Simulation summary

GdNiO3 [Pnma]; DFT-r2SCAN; volume of the conventional unit cell: 214.6 Å³; number of formula units Z: 4; volume per atom: 10.73 Å³